Calculated properties

Compound & Space group & Functional & Remark & E_mix (ref. Ga3Al2N5 and In3Al2N5, both Imm2) [meV/atom] \\
\hline
ordered In0.2Ga0.4Al0.4N & Cm & hybrid DFT (HSE06) & doubtful: it includes the strain energy of another functional's geometry & 16.44 \\